Calculated properties

Q: What does r²SCAN+U give for V8O15 (space group P-1)?
A: The magnetic moment per atom is 0.43 Bohr magnetons per atom.

Task: estimate the HSEsol result for K2BiCl5 (space group #62).
Answer: magnetic moment per atom 0.00 Bohr magnetons per atom

Task: estimate the r2SCAN result for GdFeON (space group #29).
Answer: magnetic moment per atom 0.00 Bohr magnetons per atom

Q: What does r2SCAN give for MgVB4 (space group #191)?
A: The magnetic moment per atom is 0.00 Bohr magnetons per atom.

Task: estimate the r2SCAN result for Co3Ge2Si (space group #1).
Answer: magnetic moment per atom 0.00 Bohr magnetons per atom

Q: What does HSE06 give for CrPd4Au4 (space group #139) (remark: not the ground state)?
A: The magnetic moment per atom is 0.46 Bohr magnetons per atom.

Task: estimate the r2SCAN result for SnTa4O11 (space group #182).
Answer: magnetic moment per atom 0.00 Bohr magnetons per atom

Q: What does r2SCAN give for KNa2ZnF6 (space group #14)?
A: The magnetic moment per atom is 0.10 Bohr magnetons per atom.

Q: What does PBEsol give for the MnGa3 (100) surface (space group #136) (12.3 Å film)?
A: The magnetic moment per atom is 0.21 Bohr magnetons per atom.

Task: estimate the r²SCAN+rVV10 result for In2PaI4Cl2 (space group #12).
Answer: magnetic moment per atom 0.11 Bohr magnetons per atom

Q: What does r2SCAN give for La6NbNi (space group #74)?
A: The magnetic moment per atom is 0.04 Bohr magnetons per atom.

Task: estimate the LDA result for Co3Ni (space group #166) (+1.5% biaxial strain in the (0001) plane).
Answer: magnetic moment per atom 1.33 Bohr magnetons per atom

Task: estimate the r²SCAN+U result for NiFe(PO4)2 (space group #11).
Answer: magnetic moment per atom 0.00 Bohr magnetons per atom

Task: estimate the r2SCAN result for MgPtSi (space group #62).
Answer: magnetic moment per atom 0.00 Bohr magnetons per atom

Task: estimate the r2SCAN result for Fr3Ir2O6 (space group R-3).
Answer: magnetic moment per atom 0.00 Bohr magnetons per atom

Q: What does r2SCAN give for AgPdSn2F11 (space group C2/m)?
A: The magnetic moment per atom is 0.00 Bohr magnetons per atom.